Calculated properties

WTa4Sc7NaC9F6 (space group Cm, no. 8) / r2SCAN meta-GGA / M_tot per f.u. 0.00 μB
Bi3SbTe6 (space group P21/m) / r²SCAN+rVV10 / M_tot per f.u. 0.00 μB
Ni4TiGeRe4Te2O28 (space group P312, no. 149) / r2SCAN meta-GGA / net magnetic moment 0.00 μB/formula unit
TaB2PO8 (space group R3, no. 146) / r²SCAN+rVV10 / total spin moment per formula unit 0.00 μB
CuNiCo10 (space group P3m1, no. 156) / WC (remark: another spin order may be lower) / total magnetic moment 16.86 μB/formula unit
Ra2ZnReO6 (space group Fm-3m) / r2SCAN meta-GGA / net magnetic moment 1.0 μB per formula unit
Hg2Li10S7 (space group Fmm2, no. 42) / DFT-LDA / total moment μ_tot 0.00 μB per formula unit
Lu6Ge4O17 (space group P2/c) / r2SCAN meta-GGA / magnetic moment 0.00 μB/formula unit
PdMnCl6 (space group P-31c, no. 163) / r²SCAN+U+rVV10 (remark: the magnetic order is undecided) / total magnetic moment 0.00 μB per formula unit
VBaF6 (space group R-3m, no. 166) / DFT (PBEsol) (remark: another spin order may be lower) / magnetic moment 1.00 μB/formula unit
C16H24I4CuN2 (space group C2, no. 5) / optB86b-vdW+U (remark: another spin order may be lower) / net moment per formula unit 1.00 μB
PdTe3 (space group R-3m, no. 166) / r²SCAN+rVV10 / net magnetic moment 0.00 μB/formula unit
InCa2EuN3 (space group Cmcm, no. 63) / PBE+U (remark: another spin order may be lower) / total spin moment 6.98 μB/formula unit
HfCuO3 (space group Cc, no. 9) / r2SCAN meta-GGA / total moment μ_tot 0.00 μB per formula unit
CrHfSi2C4 (space group P3m1, no. 156) / DFT (PBEsol) (remark: another spin order may be lower) / total spin moment per formula unit 2.00 μB
InRu2Pa (space group Fm-3m, no. 225) / r2SCAN meta-GGA / net magnetic moment 0.00 μB per formula unit
Na3Mn3USe8 (space group R-3m) / r2SCAN meta-GGA / magnetic moment per formula unit 14.00 μB
B-V2O5 (space group C2/c, no. 15) / r²SCAN+rVV10 / magnetic moment per formula unit 0.00 μB
In4HgTe3 (space group P2/c, no. 13) / r²SCAN+rVV10 / net moment per formula unit 0.00 μB
HgPd5Sb (space group P4/mmm, no. 123) / r2SCAN meta-GGA / magnetic moment 0.00 μB/formula unit
GaPt2Si (space group Pmn21, no. 31) / r2SCAN meta-GGA / magnetic moment 0.00 μB/formula unit
Hf5Sc2Li2N8 (space group P-3m1, no. 164) / r2SCAN meta-GGA / total magnetic moment 0.00 μB per formula unit
CdPo (space group P63mc) / r2SCAN meta-GGA / M_tot per f.u. 0.00 μB
FeMn9V2O16 (space group C2/m, no. 12) / PBE+U (remark: another spin order may be lower) / net magnetic moment 11.00 μB per formula unit
Ag2PSe4 (space group I-42m, no. 121) / r2SCAN meta-GGA / magnetic moment 0.00 μB/formula unit
Cu2ZrSc3 (space group Fd-3m, no. 227) / r²SCAN+rVV10 / net magnetic moment 0.00 μB per formula unit
Ni2Pb (space group P63/mmc) / r2SCAN meta-GGA / total spin moment 0.00 μB per formula unit
V2Ni2O7 (space group C2/m, no. 12) / PBEsol+U (remark: other calculations of this phase find no net moment) / total spin moment 4.00 μB/formula unit
GaCrSe3 (space group Cmc21, no. 36) / DFT (PBEsol) (remark: other calculations of this phase find no net moment) / total spin moment per formula unit 3.0 μB
Ni2Mn3O7 (space group Cmcm, no. 63) / PBE+U (remark: another spin order may be lower) / total spin moment per formula unit 15.76 μB
BaCaZr2O6 (space group Cmcm) / r2SCAN meta-GGA / total spin moment 0.00 μB per formula unit
helvine (Mn4Be3Si3O12S) / SCAN (remark: in its own antiferromagnetic order) / magnetic moment 0.00 μB/formula unit